r2SCAN run on CaNiAl in Pnma finished: avg. Bader charge (Ca) = 1.29 e, avg. Bader charge (Ni) = -1.98 e, avg. Bader charge (Al) = 0.70 e